With DFT (r2SCAN), we obtain for monoclinic Mg2Au2Ga3 (C2/m) an absorption cross section per unit volume of a small sphere in water from 400 to 700 nm of 12 μm²/μm³ and an absorption cross section per unit volume of a small sphere in water from 700 to 1350 nm of 3.5 μm²/μm³.
With DFT (r2SCAN), we obtain for orthorhombic YGa5 (Cmmm) an absorption cross section per unit volume of a small sphere in water from 400 to 700 nm of 7.4 μm²/μm³ and an absorption cross section per unit volume of a small sphere in water from 700 to 1350 nm of 2.2 μm²/μm³.
With DFT (r2SCAN), we obtain for tetragonal Zr2RhIn (P4/mmm) an absorption cross section per unit volume of a small sphere in water from 400 to 700 nm of 13 μm²/μm³ and an absorption cross section per unit volume of a small sphere in water from 700 to 1350 nm of 5.0 μm²/μm³.
With DFT (r2SCAN), we obtain for L12 YAl3 (Pm-3m) an absorption cross section per unit volume of a small sphere in water from 400 to 700 nm of 8.6 μm²/μm³ and an absorption cross section per unit volume of a small sphere in water from 700 to 1350 nm of 5.2 μm²/μm³.
With DFT (r2SCAN), we obtain for tetragonal YAg2 (I4/mmm) an absorption cross section per unit volume of a small sphere in water from 400 to 700 nm of 20 μm²/μm³ and an absorption cross section per unit volume of a small sphere in water from 700 to 1350 nm of 7.2 μm²/μm³.
With DFT (r2SCAN), we obtain for rhombohedral BaPt2Al (R-3m) an absorption cross section per unit volume of a small sphere in water from 400 to 700 nm of 21 μm²/μm³ and an absorption cross section per unit volume of a small sphere in water from 700 to 1350 nm of 5.1 μm²/μm³.
Calculations on CaLaTe2 (R-3m) with r²SCAN+rVV10 yield an absorption cross section per unit volume of a small sphere in water from 400 to 700 nm of 6.7 μm²/μm³ and an absorption cross section per unit volume of a small sphere in water from 700 to 1350 nm of 22 μm²/μm³.
With DFT (r2SCAN), we obtain for Tb2B2C3 (Cmmm) an absorption cross section per unit volume of a small sphere in water from 400 to 700 nm of 18 μm²/μm³ and an absorption cross section per unit volume of a small sphere in water from 700 to 1350 nm of 6.9 μm²/μm³.